Computed values

R-3m SmSI(0001) on P21 Te2O5(100); r²SCAN+rVV10 with HSE06 band edges (remark: 4f levels left out); VBO (SmSI relative to Te₂O₅): 1.79 eV; CBO (SmSI relative to Te₂O₅): 1.63 eV
tetragonal Ba₃In₂O₆(001)/cubic ZrO₂(111) heterojunction; r²SCAN+rVV10 with HSE06 band edges; VBO (Ba₃In₂O₆ relative to ZrO₂): -0.14 eV; CBO (Ba₃In₂O₆ relative to ZrO₂): -3.02 eV
orthorhombic GeAsSe(001)/cubic Lu₂O₃(100) heterojunction; r²SCAN+rVV10 with HSE06 band edges; VBO (GeAsSe relative to Lu₂O₃): 2.70 eV; CBO (GeAsSe relative to Lu₂O₃): -0.734 eV
Fm-3m PbSe(111) on Immm Li2PdO2(001); r²SCAN+rVV10 with HSE06 band edges; VBO (PbSe relative to Li₂PdO₂): 1.40 eV
trigonal CaMg₂Sb₂(0001)/tetragonal AlGaAs₂(100) [zincblende (110)] heterojunction; r²SCAN+rVV10 with HSE06 band edges; VBO (CaMg₂Sb₂ relative to AlGaAs₂): 0.54 eV; CBO (CaMg₂Sb₂ relative to AlGaAs₂): -0.04 eV
orthorhombic Bi₂S₃(100)/cubic CeO₂(110) heterojunction; r²SCAN+rVV10 with HSE06 band edges; VBO (Bi₂S₃ relative to CeO₂): 1.28 eV
monoclinic PaOBr₃(10-1)/orthorhombic Nd₂S₃(100) heterojunction; r²SCAN+rVV10 with HSE06 band edges (remark: 4f levels left out); VBO (PaOBr₃ relative to Nd₂S₃): -1.02 eV; CBO (PaOBr₃ relative to Nd₂S₃): 0.353 eV
orthorhombic BaCu₂Se₂(100)/tetragonal Si₃Ge(210) [diamond structure (310)] heterojunction; r²SCAN+rVV10 with HSE06 band edges; VBO (BaCu₂Se₂ relative to Si₃Ge): -0.301 eV; CBO (BaCu₂Se₂ relative to Si₃Ge): 0.564 eV
cubic CoCr₂O₄(100)/rhombohedral NaYS₂(10-14) heterojunction; r²SCAN+rVV10 with HSE06 band edges; VBO (CoCr₂O₄ relative to NaYS₂): -0.228 eV; CBO (CoCr₂O₄ relative to NaYS₂): 0.443 eV
orthorhombic BaPdS₂(110)/cubic ZnS(110) heterojunction; r²SCAN+rVV10 with HSE06 band edges; VBO (BaPdS₂ relative to ZnS): 1.25 eV; CBO (BaPdS₂ relative to ZnS): -0.95 eV
SnSe(100) (Pnma)/cubic BN(110) heterojunction; r²SCAN+rVV10 with HSE06 band edges; VBO (SnSe relative to BN): 3.17 eV; CBO (SnSe relative to BN): -1.63 eV
monoclinic TiS₃(001)/TiO₂(100) (P4₂/mnm) heterojunction; r²SCAN+rVV10 with HSE06 band edges; VBO (TiS₃ relative to TiO₂): 2.42 eV; CBO (TiS₃ relative to TiO₂): 0.13 eV